BaAuAl2 (Cmcm) by r2SCAN -> ΔE_hull 0.0 meV per atom, cohesive energy 3.73 eV/atom, DOS at E_F 0.41 per eV per atom, bare electronic specific heat coefficient γ 3.88 mJ/(mol K²), mass density 6.35 g/cm³, SOC-corrected formation energy -0.600 eV/atom
orthorhombic CuCN2 (copper(II) carbodiimide) (Cmcm) by r2SCAN+rVV10 -> heat capacity C_v at 50 K 12.4 J/(mol K), heat capacity C_v at 100 K 30.4 J/(mol K), heat capacity C_v at 200 K 54.4 J/(mol K), heat capacity C_v at 298 K 66.8 J/(mol K), heat capacity C_v at 600 K 83.6 J/(mol K), heat capacity C_v at 1000 K 91.6 J/(mol K)
amorphous Hf55Al45 oxynitride with 50% N by r2SCAN+rVV10 (remark: a learned potential made the glass) -> vibrational entropy (300 K) 2.10 k_B per atom, E_ZPE 77.9 meV per atom
orthorhombic Ca2LaPt2PdGe3 (Amm2) by PBEsol+DMFT -> Sommerfeld constant 11.313 mJ/(mol K²)
Y2CoSnO6 (Pmc21) by PET-OMat, harmonic, on a structure that the potential relaxed and DFT didn't -> MLIP ratio of the top to the bottom of the first phonon gap (1 if gapless) 1, MLIP zero-point energy E_ZPE 57.6 meV per atom, vibrational contribution to the entropy at T = 298 K (ML potential) 213 J/(mol K)
tetragonal KSrAsO4·8H2O (I41md) by r2SCAN -> heat capacity C_v at 50 K 78 J/(mol K), heat capacity C_v at 100 K 186 J/(mol K), heat capacity C_v at 200 K 313 J/(mol K), heat capacity C_v at 298 K 400 J/(mol K), heat capacity C_v at 600 K 533 J/(mol K), heat capacity C_v at 1000 K 614 J/(mol K)
YInS3 (Pnma), element: In by r2SCAN, harmonic -> r2SCAN ratio of the top to the bottom of the first phonon gap (1 if gapless) 1, r2SCAN-calculated energy of zero-point motion 34.6 meV per atom, DFT (r2SCAN) vibrational entropy at T = 298 K 157.5 J/(mol K), average force constant of the In atoms from the r2SCAN meta-GGA 123 N/m, RMS displacement of In along one axis at 0 K (r2SCAN) 0.0396 Å, RMS displacement of In along one axis at 298 K (r2SCAN) 0.0936 Å
α-magnesium pyrovanadate (Mg2V2O7) by r2SCAN -> heat capacity C_v at 50 K 18 J/(mol K), heat capacity C_v at 100 K 69 J/(mol K), heat capacity C_v at 200 K 151 J/(mol K), heat capacity C_v at 298 K 195 J/(mol K), heat capacity C_v at 600 K 246 J/(mol K), heat capacity C_v at 1000 K 264 J/(mol K) [experimental value: Mg2V2O7 (triclinic, P-1): heat capacity 203.47 J/(mol K) (298 K)]
tetragonal Ir3Co4Pt (P4mm), (110) surface plane, thickness t = 3.7 Å by PBEsol+DMFT -> Sommerfeld constant 188.64 mJ/(mol K²)
orthorhombic Zr2PtN (Cmcm) by r2SCAN -> ΔE_hull 115 meV per atom, cohesive energy 6.93 eV/atom, DOS at E_F 0.70 per eV per atom, bare electronic specific heat coefficient γ 6.60 mJ/(mol K²), mass density 10.51 g/cm³, SOC-corrected formation energy -1.458 eV/atom
orthorhombic PtInGa2 (Cmcm) by r2SCAN -> ΔE_hull 44 meV per atom, cohesive energy 3.87 eV/atom, DOS at E_F 0.25 per eV per atom, bare electronic specific heat coefficient γ 2.36 mJ/(mol K²), mass density 10.33 g/cm³, SOC-corrected formation energy -0.421 eV/atom
hexagonal MgRh6SiP3 (P-6m2) by r2SCAN -> ΔE_hull 0.0 meV per atom, cohesive energy 5.32 eV/atom, DOS at E_F 0.41 per eV per atom, bare electronic specific heat coefficient γ 10.7 mJ/(mol K²), mass density 8.37 g/cm³